| formula | symmetry | method | result |
|---|---|---|---|
| SnCaS₂ | P4/mmm | r2SCAN meta-GGA | cell volume 95.74 Å³; number of formula units Z 1 |
| NaKH₂Te₂ | Pm | PET-MAD-S 1.6 (machine-learned potential) | cell volume (6 atoms) 164.3 Å³ |